Within r²SCAN, Ba6Au2As (Pnnm, orthorhombic) is found to have an As-site Vzz of 0.35 ×10²¹ V/m², an EFG asymmetry (As) of 0.64, an unsigned quadrupole coupling constant (QCC) of As of 2.65 MHz and a max. NQR freq. (As) of 1.41 MHz.
Within r²SCAN, double perovskite Ba2YSbO6 is found to have a Ba-site Vzz of 0.00 ×10²¹ V/m², an Y-site Vzz of 0.00 ×10²¹ V/m², a Sb-site Vzz of 0.00 ×10²¹ V/m², an O-site Vzz of 6.52 ×10²¹ V/m², an EFG asymmetry (O) of 0.00 and an unsigned quadrupole coupling constant (QCC) of O of 4.04 MHz.
Ba3Pd2Zn4 (C2/m, monoclinic) was studied in r²SCAN, where its Pd-site Vzz equals -7.03 ×10²¹ V/m², its EFG asymmetry (Pd) equals 0.96, its unsigned quadrupole coupling constant (QCC) of Pd equals 112 MHz and its max. NQR freq. (Pd) equals 29.9 MHz.
Within r²SCAN, Lu7YO12 (I2_12_12_1, orthorhombic) is found to have an Y-site Vzz of -7.26 ×10²¹ V/m² and an EFG asymmetry (Y) of 0.60.
Within r²SCAN, SrRuIrP2 (I-4m2, tetragonal) is found to have a Sr-site Vzz of -3.25 ×10²¹ V/m², an EFG asymmetry (Sr) of 0.00, an unsigned quadrupole coupling constant (QCC) of Sr of 24.0 MHz, a max. NQR freq. (Sr) of 4.00 MHz and an EFG asymmetry (Ru) of 0.00.
Within r²SCAN, AuIrS2 (R-3m) is found to have a S-site Vzz of 2.12 ×10²¹ V/m², an EFG asymmetry (S) of 0.00, an unsigned quadrupole coupling constant (QCC) of S of 3.56 MHz and a max. NQR freq. (S) of 1.78 MHz.
Within r²SCAN, CsCOF3 (cesium trifluoromethoxide) (P2_1/c, monoclinic) is found to have an O-site Vzz of 11.7 ×10²¹ V/m², an EFG asymmetry (O) of 0.06, an unsigned quadrupole coupling constant (QCC) of O of 7.26 MHz and a max. NQR freq. (O) of 2.18 MHz.
Within r²SCAN, Gd3GaN (Pm-3m) is found to have a Gd-site Vzz of -34.2 ×10²¹ V/m², an EFG asymmetry (Gd) of 0.00, an unsigned quadrupole coupling constant (QCC) of Gd of 1050 MHz, a max. NQR freq. (Gd) of 525 MHz, a Ga-site Vzz of 0.00 ×10²¹ V/m² and a N-site Vzz of 0.00 ×10²¹ V/m².